Computed values

In4Ga3As6Sb (space group R3m) by GGA-PBEsol => heat of formation -0.19 eV atom⁻¹
Ge₇Sn (space group Cm, No. 8) by SevenNet-0 (machine-learned potential) => heat of formation 0.02 eV atom⁻¹